compound, space group, functional, result
Ca8HgZnFe6Si16O48, C2, r2SCAN+U, cell volume V 1830 Å³; number of formula units Z 2; volume per atom 11.44 Å³
hexagonal MoTa2SnS6, "P6322, hexagonal", DFT (r2SCAN), cell volume V 414.4 Å³; number of atoms in the cell 20
tetragonal PbAuSeF, "P4/nmm, tetragonal", DFT (r2SCAN), cell volume V (Z = 2) 160.5 Å³
cubic AlFeLa2O6, "Fm-3m, cubic", r2SCAN+rVV10, cell volume V 453.9 Å³; number of atoms in the cell 40; volume per atom 11.35 Å³
KLaSSe, R3m, DFT (r2SCAN), cell volume V (hexagonal axes) 368.7 Å³; number of atoms in the cell 12
tetragonal ZnRhCuTa, "I-4m2, tetragonal", SevenNet-l3i5 (machine-learned potential), cell volume V (Z = 2) 115.5 Å³
A15 Mo3Al, Pm-3n, DFT (r2SCAN), cell volume V 121.3 Å³; number of formula units Z 2
w-AlN, -, WC, cell volume V (Z = 2) 42.15 Å³
rhombohedral In2SbBi, "R3m, rhombohedral", DFT-PBE, "cell volume V (hexagonal axes, Z = 3) 460.3 Å³"
cubic AgNa6Cl8, "Fm-3m, cubic", DFT (r2SCAN), cell volume V 1392 Å³; number of formula units Z 4
YSc4AlN6, Pmmm, DFT-PBEsol, cell volume V 135.5 Å³; number of formula units Z 1
monoclinic Ge2SSe, "P21/c, monoclinic", r2SCAN+rVV10, cell volume V 360.2 Å³; number of formula units Z 4
antiferrodistortive TiSrO3, -, DFT-PBEsol, cell volume V 235.4 Å³; number of atoms in the cell 20
monoclinic Si7C, "Cm, monoclinic", SevenNet-0 (machine-learned potential), cell volume V 279.5 Å³; number of atoms in the cell 16
rhombohedral Cu3AgO2, "R-3m, rhombohedral", DFT-PBEsol, "cell volume V (hexagonal axes, Z = 3) 248.9 Å³"
tetragonal Sn2Si3C2Ge3, "I-4m2, tetragonal", DFT (LDA), cell volume V 358.2 Å³; number of atoms in the cell 20